DFT results

Task: estimate the r²SCAN+D3(BJ) result for Sc2H2IBr3 [P3m1].
Answer: unit cell volume 163.0 Å³ and number of atoms in the cell 8

Task: estimate the r2SCAN meta-GGA result for BaLaTiMoO6 [Pc].
Answer: unit cell volume 258.4 Å³ and number of atoms in the cell 20

Q: What does PET-OMat-S (machine-learned potential) give for HfZrN2 [Pmmn]?
A: The unit-cell volume is 95.48 Å³ and the number of formula units Z is 2.

Task: estimate the r2SCAN meta-GGA result for In₈Al(AsF₆)₇F₆ [R3̄].
Answer: unit-cell volume (hexagonal axes) 2834 Å³ and number of formula units Z 3

Task: estimate the r²SCAN+rVV10 result for HgCd2Se3 [Cc].
Answer: conventional cell volume 686.2 Å³ and number of formula units Z 4

Q: What does r2SCAN meta-GGA give for La₂SiTe₂ [P2₁/m]?
A: The unit cell volume is 334.7 Å³ and the number of formula units Z is 2.

Task: estimate the r2SCAN meta-GGA result for La2AgAu [Pmc21].
Answer: volume of the conventional unit cell 224.6 Å³, number of formula units Z 2 and volume per atom 28.08 Å³

Task: estimate the r2SCAN meta-GGA result for Zr₆AlGe [Cm].
Answer: unit-cell volume 3374 Å³ and number of atoms in the cell 160

Task: estimate the PBE0 result for chiolite Na₅Al₃F₁₄.
Answer: conventional cell volume (Z = 2) 518.3 Å³

Q: What does GFN1-xTB (tight binding) give for diamond cubic tin?
A: The unit cell volume is 275.4 Å³ and the number of atoms in the cell is 8.

Q: What does r2SCAN meta-GGA give for Y₂Al₃N₅ [I4/mmm]?
A: The cell volume is 226.9 Å³ and the number of formula units Z is 2.

Task: estimate the r2SCAN meta-GGA result for Nb₃Ru₃Pd₂ [Pmmm].
Answer: unit cell volume (Z = 1) 122.6 Å³

Q: What does WC give for Sr₂ZnSe₂F₂ [P4̄m2]?
A: The cell volume V is 141.6 Å³ and the number of atoms in the cell is 7.

Q: What does DFT (PBEsol) give for FePdAs [P4/nmm]?
A: The volume of the conventional unit cell is 81.75 Å³, the number of atoms in the cell is 6 and the volume per atom is 13.63 Å³.

Task: estimate the r2SCAN meta-GGA result for KNiPS₄ [P4₂/mnm].
Answer: cell volume V (Z = 4) 742.4 Å³

Task: estimate the r²SCAN+rVV10 result for Zr₂PtS₂Se₄ [P3m1].
Answer: volume of the unit cell (9 atoms) 208.4 Å³

Task: estimate the r2SCAN meta-GGA result for Lu₂MgZr₄O₁₂ [P1].
Answer: unit-cell volume 231.4 Å³ and number of atoms in the cell 19

Task: estimate the r2SCAN meta-GGA result for KZn2Sb2 [I4/mmm].
Answer: cell volume 277.3 Å³ and number of atoms in the cell 10

Q: What does BEEF-vdW give for Pt₃TeS₅ [Cm] (remark: doubtful: it relaxed to a cell whose proportions differ from the given one's by over 8%)?
A: The unit cell volume (Z = 2) is 405.1 Å³ and the volume per atom is 22.51 Å³.

Q: What does r2SCAN meta-GGA give for Li2HgBr4 [I-4]?
A: The conventional cell volume is 409.0 Å³ and the number of formula units Z is 2.

Q: What does r2SCAN meta-GGA give for TaGa [Cmcm]?
A: The unit-cell volume (8 atoms) is 129.4 Å³.

Q: What does r2SCAN meta-GGA give for ZrCu₄Al₈ [I4/mmm]?
A: The unit cell volume is 376.0 Å³ and the number of formula units Z is 2.

Q: What does PET-MAD-S 1.6 (machine-learned potential) give for ordered In₀.₂₅Ga₀.₂₅Al₀.₅Sb [Cm]?
A: The volume of the unit cell is 490.9 Å³ and the number of atoms in the cell is 16.

Task: estimate the rSCAN result for wurtzite gallium nitride [P6₃mc].
Answer: unit cell volume 46.72 Å³ and number of atoms in the cell 4

Q: What does DFT (PBEsol) give for NaTaO3 [R-3]?
A: The unit-cell volume (hexagonal axes) is 383.7 Å³, the number of atoms in the cell is 30 and the volume per atom is 12.79 Å³.

Task: estimate the r2SCAN meta-GGA result for Cu₄Pt [C2/m].
Answer: volume of the unit cell (10 atoms) 123.3 Å³ and volume per atom 12.33 Å³

Q: What does r²SCAN+SOC give for La₂Ir₄GaGe₃ [P4̄m2]?
A: The conventional cell volume is 186.9 Å³, the number of atoms in the cell is 10 and the volume per atom is 18.69 Å³.

Task: estimate the PET-MAD-S 1.6 (machine-learned potential) result for Hf₂N (dihafnium nitride) [P4₂/mnm].
Answer: unit cell volume (Z = 2) 91.62 Å³

Q: What does PET-MAD-S 1.6 (machine-learned potential) give for Cd₄S₂SeTe [R3m]?
A: The cell volume (hexagonal axes) is 682.7 Å³ and the number of formula units Z is 3.

Task: estimate the r2SCAN meta-GGA result for CuGeAs₂ [I4̄2d].
Answer: unit cell volume 340.0 Å³ and number of formula units Z 4

Task: estimate the r²SCAN+D3(BJ) result for Sb₂O₂Se [P2₁/m].
Answer: unit cell volume (Z = 2) 227.6 Å³

Q: What does r²SCAN+rVV10 give for MgZnSe2 [Pmn21]?
A: The unit cell volume is 193.5 Å³, the number of atoms in the cell is 8 and the volume per atom is 24.19 Å³.